Computed values

formula; symmetry; system; method; result; experiment
rutile titanium dioxide; P42/mnm; -; r²SCAN+D4; "modulus of elasticity in shear (isotropic) 121 GPa; tensile modulus (isotropic) 309 GPa; polycrystalline Poisson's ratio ν 0.283; elastic constant C11 294 GPa; elastic constant C12 204 GPa; elastic constant C13 167 GPa"; shear modulus 111.5 GPa (rutile, polycrystal, 298 K), Young's modulus 293 GPa (rutile), Poisson's ratio 0.278 (rutile), C11 284.2 GPa (rutile, single crystal, 100 K), C12 177.96 GPa (rutile, single crystal, 298 K), C13 149 GPa (rutile, single crystal, 293 K)
LaPt2CuSi2; P-3m1; same cell size and shape as LaPt2PdSi2; HISS; calculated E_g 0.00 eV; -